Computed values

crystal, space group, case, method, result
Sc6FeTe2, P-62m, "neutral Fe vacancy, Fe-rich", DFT-r2SCAN, E_f 0.8 eV
monoclinic Ca₃In₂Sn₄, #12, -, DFT-r2SCAN, unscreened Drude plasma energy 2.24 eV; lowest bare plasma energy over all polarisations 1.14 eV; first (lowest) plasmon energy 12.09 eV; solar absorptance α_s (opaque) 45 %; light transmittance τ_v of a 10 nm layer 17 %; width of the hyperbolic region 0.00 eV